Calculated properties

| crystal | symmetry | case | functional | remark | result |
|---|---|---|---|---|---|
| Si | - | carbon interstitial defect complexed with a gold substitutional | DFT-r2SCAN | Au_Si–C_i(-1) can rearrange into a lower defect; Au_Si–C_i can rearrange into a lower defect | transition level above valence band (0/-1) 0.44 eV; transition level above valence band (-1/-2) 0.80 eV |
| SrZnO$_2$ | #62 | lithium atom occupying a strontium lattice site | r2SCAN with HSE06 band edges | further charges may be stable | transition level above valence band (+1/-1) 0.34 eV; transition level below conduction band (+1/-1) 3.51 eV |